Calculated properties

With PBE, we obtain for Hf3Co5B2 in P4/mbm, #127 a unit cell volume (20 atoms) of 243.6 Å³.
Calculations on dicalcium ruthenate in I4/mmm, #139 with MACE-MPA-0 (machine-learned potential) yield a unit cell volume (14 atoms) of 180.0 Å³.